First-principles data

compound  space group  theory  result
BaNiP2O7  P-1, triclinic  r²SCAN+U  average vibrational frequency of the barium atoms 99 cm⁻¹; average vibrational frequency of the nickel atoms 216 cm⁻¹; average vibrational frequency of the phosphorus atoms 639 cm⁻¹; average vibrational frequency of the oxygen atoms 515 cm⁻¹
Ca2GaTaO6  P21/c, monoclinic  DFT (r2SCAN)  average vibrational frequency of the calcium atoms 212 cm⁻¹; average vibrational frequency of the gallium atoms 233 cm⁻¹; average vibrational frequency of the tantalum atoms 186 cm⁻¹; average vibrational frequency of the oxygen atoms 434 cm⁻¹
Ta2N  P-31m  DFT (r2SCAN)  average vibrational frequency of the tantalum atoms 155 cm⁻¹; average vibrational frequency of the nitrogen atoms 576 cm⁻¹
mückeite (BiCuNiS3)  -  DFT (r2SCAN)  average vibrational frequency of the bismuth atoms 75 cm⁻¹; average vibrational frequency of the copper atoms 127 cm⁻¹; average vibrational frequency of the nickel atoms 199 cm⁻¹; average vibrational frequency of the sulfur atoms 270 cm⁻¹